Computed values

Within Boltzmann transport at a constant relaxation time (r2SCAN's bands fitted to HSE06's, with spin-orbit coupling), Y2SiCl2 (No. 164) (temperature: 300, bands: hse06) is found to have an undoped Seebeck coefficient at 300 K of -328 μV K⁻¹.